Simulation summary

Within GGA-PBE, Ga3Y2N5 in Immm is found to have a conventional cell volume of 242.7 Å³ and a number of atoms in the cell of 20.